DFT results

DFT-HSE06 predicts that rhombohedral AlGaSb5Y3 [R3m] has a formation enthalpy of -0.5 eV/atom.
rVV10 predicts that the neutral V_S defect (site 3 of 3) in monoclinic NbS3TeW [Pm] (36-atom cell, chemical potentials of the pure elements) has a formation energy E_f of 3.2 eV.
DFT-r2SCAN predicts that monoclinic CoFe4Ir [C2/m] has a volume of 12 Å3/atom.
DFT-r2SCAN predicts that orthorhombic AlIr2Zr2 [Immm] has a colour parameter L* of 71, an a* of 4, a yellowness (b*) of -1 and a C* (CIELAB color) of 4.
r2SCAN+U predicts that rhombohedral MgMn2Na2O6 [R-3] has an in-plane electron effective mass m*ab of 2.1 m_0.
DFT-r2SCAN gives tetragonal F5Rb2Zn [P4/mmm] a bulk/shear modulus ratio of 1.77, a longitudinal acoustic velocity of 3.47 km s⁻¹, a transverse acoustic velocity of 1.97 km s⁻¹, a mean sound speed of 2.19 km s⁻¹, a Debye temp. of 247 K and a κL,min of 0.59 W/m-K.
RS-DDH predicts that tetragonal BrLiO2 [P42/ncm] has a calculated band-gap energy of 3.8 eV.
vdW-DF-cx gives tetragonal Cu2GaLaTi [I-4m2] a volume of 18 Å3/atom.
r2SCAN+U predicts that K3Pu2O7 [Cmc21] has an oxygen 2p occupation number per atom of 4.6 and an O 2p-band center vs. VBM (occupied states) of -2.34 eV.
r2SCAN+rVV10 gives trigonal F6GaInMn [P312] (+1.5% equibiaxial strain in (0001)) a volume of 16 Å3/atom.
DFT-r2SCAN gives a neutral O vacancy in Zn3As2O6 [Pbam] (site 8i at 0.09 0.9 0.33, O-rich) a formation energy E_f of 4.2 eV.
DFT-r2SCAN gives L12 InPt3(221) [Pm-3m] a γ_surf of 1.6 J/m².
r2SCAN+rVV10 predicts that rhombohedral PdSiSr2 [R3m] has a bulk modulus of 26 GPa.
vdW-DF-cx gives ScNi3B2 [P6/mmm] an electronic DOS in a window of about ±0.4 eV centered on the Fermi energy of 0.597 states/eV per atom.
r2SCAN with HSE06 band edges predicts that the V_O defect in orthorhombic Mg3Nb2O8 [Cmce] (8f site at (0, 0.24, 0.23), most favorable growth conditions for the defect) (remark: further charges may be stable) has an E_f(q = +2, EF = E_VBM) of -6.01 eV, an E_f(q = +1, EF = E_VBM) of -1.79 eV, an E_f(q = 0, EF = E_VBM) of 2.63 eV and an E_f(q = -1, EF = E_VBM) of 8.09 eV.
DFT-r2SCAN gives Pt2AgIn2 [P4/mbm] a principal component of the electric field gradient at the silver site of 10.0 ×10²¹ V/m², an electric field gradient asymmetry η at the silver nucleus of 0.00, a principal component of the electric field gradient at the indium site of 11.3 ×10²¹ V/m², an electric field gradient asymmetry η at the indium nucleus of 0.80, a magnitude of CQ(In) of 211 MHz and a highest zero-field quadrupole resonance frequency of the In nuclei of 33.2 MHz.